cubic Ba2TiNbO6 [Fm-3m]
functional: r2SCAN+U
average net Bader charge per Ba atom: 1.57 e
average net Bader charge per Ti atom: 2.23 e
average net Bader charge per Nb atom: 2.64 e
average net Bader charge per O atom: -1.33 e

sapphire (Al2O3), defect pair of yttrium at the aluminum position and zirconium at the aluminum position (Y_{Al}–Zr_{Al})
functional: PBE0
pairing energy (Y_{Al}[0] + Zr_{Al}[0] -> (Y_{Al}–Zr_{Al})[0], energy released on pairing): 0.37 eV

hexagonal KRhO2 [P6_3/mmc]
functional: HSE06
calculated E_g (direct): 3.49 eV
calculated energy gap including spin-orbit interaction: 3.23 eV

SrRuO4 [I41/amd], at 300 K
functional: r2SCAN
size of cubic forces relative to harmonic forces in per cent for classical thermal motion: 18
4ph percentage of the scattering rate of heat-carrying modes: 21
percent of lattice heat conduction due to interband phonon tunneling: 11